Calculated properties

monoclinic TaSe2 (tantalum diselenide) (space group No. 6) / r2SCAN+rVV10 / calculated layer band gap: 0.31 eV / calculated layer least direct gap: 0.38 eV / calculated layer band gap with spin-orbit coupling: 0.16 eV
hexagonal TiNi7 (space group No. 187) / DFT-r2SCAN / volume: 11.0 Å³/atom
tetragonal FeRu4Zn2Ge (space group No. 123), 99Ru Mössbauer effect / DFT-r2SCAN / isomer shift against Ru metal (Ru): -0.45 mm/s / quadrupole coupling (Ru): 0.12 mm/s
Sc2VGaC (space group P4/mmm) / DFT-r2SCAN / resistivity times mean free path along worst axis: 36.1 ×10⁻¹⁶ Ω m² / spin polarisation of current: 50 %